Computed values

We ran r²SCAN on the (100) surface of Tl2TiO3 [Pnma] (ending in O over TlO) and found that its tensile surface stress averaged over directions is -0.1 N/m. When the FeCo3Al2 (1 0 0) surface [P4/mmm] (top layer a half-occupied layer of FeAl2, then 3 Co) is calculated with r²SCAN, the tensile surface stress averaged over directions is 2.7 N/m. When the Rh2CoSn (1 0 1) surface [I4/mmm] (top layer a half-occupied layer of Sn, then Rh) is calculated with r²SCAN, the tensile surface stress averaged over directions is 2.8 N/m. When the BaCuP (0001) surface [P63/mmc] (top layer a half-occupied layer of Ba, then CuP) is calculated with r²SCAN, the tensile surface stress averaged over directions is 0.8 N/m. We ran r2SCAN+rVV10 on the (101) surface of BaMg2Sb2 [I4/mmm] (ending in Sb over Mg) and found that its tensile surface stress averaged over directions is 0.2 N/m. When the (001) surface of ZrTaSb [I4/mmm] (ending in Zr over Sb) is calculated with r²SCAN, the tensile surface stress averaged over directions is -0.4 N/m. We ran r²SCAN on the La3Si2 (1 0 0) surface [P4/mbm] (top layer La, then Si) and found that its tensile surface stress averaged over directions is 0.3 N/m. When the KPdPS4 (0 0 1) surface [P42/mnm] (top layer a half-occupied layer of K, then S) is calculated with r2SCAN+rVV10, the tensile surface stress averaged over directions is -0.1 N/m. We ran r²SCAN on the LiGe (0 0 1) surface [I41/amd] (top layer Li, then Ge) and found that its tensile surface stress averaged over directions is 1.3 N/m. When the LiNbO2 (0001) surface [P63/mmc] (top layer a half-occupied layer of Li, then O) is calculated with r²SCAN (remark: The ionisation energy lies outside the usual range, so it may be wrong), the tensile surface stress averaged over directions is -1.1 N/m. We ran r2SCAN+rVV10 on the Bi2AsTe (10-14) surface [R-3m] (top layer Bi, then AsTe) and found that its tensile surface stress averaged over directions is 0.3 N/m. We ran r²SCAN on the KRh2P2 (1 0 1) surface [I4/mmm] (top layer a half-occupied layer of K, then Rh) and found that its tensile surface stress averaged over directions is -0.1 N/m. We ran r²SCAN on the Sr3Ag2 (0001) surface [R-3] (top layer a half-occupied layer of Sr, then 3 Sr) and found that its tensile surface stress averaged over directions is 0.4 N/m. When the ScRuGe (10-10) surface [P-62m] (top layer Sc, then Ge) is calculated with r²SCAN, the tensile surface stress averaged over directions is 2.8 N/m. When the HfTiN (0 1 0) surface [Cmmm] (top layer Hf, then Ti2N2) is calculated with r²SCAN, the tensile surface stress averaged over directions is 2.0 N/m. We ran r²SCAN on the (001) surface of Rh3Si4 [Pnma] (ending in Si over Rh (out of RhSi), half a plane of Rh, Si, Si, Si (out of RhSi), Rh and Si) and found that its tensile surface stress averaged over directions is 0.2 N/m. When the Ca6Ag16N (2 1 1) surface [Im-3m] (top layer a half-occupied layer of Ca2Ag2, then 2 Ag) is calculated with r²SCAN, the tensile surface stress averaged over directions is 0.7 N/m. When the Ca3Ga5 (0 1 0) surface [Cmcm] (top layer 2 Ca, then 2 Ga) is calculated with r²SCAN, the tensile surface stress averaged over directions is 0.9 N/m. We ran r²SCAN on the GdBi2O4I (0 0 1) surface [P4/mmm] (top layer a half-occupied layer of I, then Bi) and found that its tensile surface stress averaged over directions is 0.7 N/m. When the Zr3P (0 0 1) surface [P42/n] (top layer P (out of ZrP), then Zr (out of ZrP), Zr, Zr, Zr, Zr and ZrP) is calculated with r²SCAN, the tensile surface stress averaged over directions is 2.2 N/m. We ran r2SCAN+rVV10 on the MgHgCd2Se4 (0 0 1) surface [I-42m] (top layer a half-occupied layer of Cd, then 2 Se) and found that its tensile surface stress averaged over directions is 0.0 N/m. When the LaCo5 (0 1 1) surface [Imma] (top layer a half-occupied layer of Co, then La) is calculated with r²SCAN, the tensile surface stress averaged over directions is 2.0 N/m. We ran r²SCAN on the MgPt5P (0 0 1) surface [P4/mmm] (top layer a half-occupied layer of P, then 2 Pt) and found that its tensile surface stress averaged over directions is 0.7 N/m. We ran r²SCAN on the LuCoC2 (1 0 0) surface [Amm2] (top layer a half-occupied layer of Lu, then CoC2) and found that its tensile surface stress averaged over directions is 0.5 N/m.